Simulation summary

When MgFePdPt (space group Pmm2, #25) is calculated with TM, the near-Fermi-level density of states (DOS, window half-width ≈ 0.4 eV) is 0.575 states/eV per atom, the spin polarisation near the Fermi level is -55.85 % and the maximum local spin moment is 3.148 Bohr magnetons.
We ran hybrid DFT (HSE06) on Pd₂CuAl₄ (space group P4/mmm, #123) and found that its calculated bandgap is 0.00 eV.
When holes in chalcopyrite BeSnP₂ is calculated with r2SCAN + SOC, the (S²σ/τ)_max at T = 300 K subject to abs(S) ≥ 100 μV/K is 11 ×10¹⁰ W/(m K² s).
When Rb₃Na₂MgF₉ (space group P3̄m1, #164) is calculated with hybrid DFT (HSE06), the calculated bandgap is 0.00 eV.
We ran r2SCAN+rVV10 on NiPS3 (space group C2/m) and found that its net magnetization is 0.00 μB/atom.
We ran DFT (r2SCAN) on Er₃NiSi₃ (space group C2/m, #12) and found that its (ρλ)_max (worst transport axis) is 32.9 ×10⁻¹⁶ Ω m².
We ran r2SCAN+U on V₃OF₅ (space group C2/m, #12) (calculated at 300 K) and found that its a-axis κph within one 100 nm crystallite is 7.9 W/(m·K), its lattice thermal conductivity along the b axis within a single 100 nm grain is 6.1 W/(m·K) and its lattice contribution to the thermal conductivity along c within one grain of size 100 nm is 6.4 W/(m·K).
We ran DFT (r2SCAN) on RuCuZn₄ (space group Cmmm, #65) and found that its real part of the dielectric constant at a wavelength of 633 nm is -0.11 and its Im(ε) at 633 nm is 16.